Simulation summary

CoAl (space group P3m1) was studied in PBEsol, where its volume of the conventional unit cell (Z = 3) equals 73.88 Å³.